Computed values

r²SCAN+rVV10 run on orthorhombic AlCuBi2S5 [Immm, #71] finished: conventional cell volume = 413.5 Å³, number of formula units Z = 2
OFR2 run on orthorhombic lanthanum oxysulfide [Pnnm, #58] finished: conventional cell volume = 192.5 Å³, number of atoms in the cell = 10
DFT-PBE run on hexagonal CaFI [P63/mmc, #194] finished: conventional cell volume = 226.3 Å³, number of formula units Z = 2, volume per atom = 37.71 Å³
DFT-HSE06 run on orthorhombic CdCa2O3 [Immm, #71] finished: conventional cell volume = 163.1 Å³, number of formula units Z = 2
MACE-MPA-0 (machine-learned potential) run on tetragonal Au2CuAsS4 [I-42m, #121] finished: conventional cell volume = 342.6 Å³, number of formula units Z = 2, volume per atom = 21.41 Å³
PET-OMat-S (machine-learned potential) run on LaVBN [P4/nmm] finished: conventional cell volume (8 atoms) = 113.4 Å³
PBE+D3(BJ) run on monoclinic TaHfSe2Te2 [Pm, #6] finished: conventional cell volume = 146.7 Å³, number of formula units Z = 1
SevenNet-l3i5 (machine-learned potential) run on monoclinic HgSn3Pb2S6 [Cm, #8] finished: conventional cell volume (Z = 2) = 622.2 Å³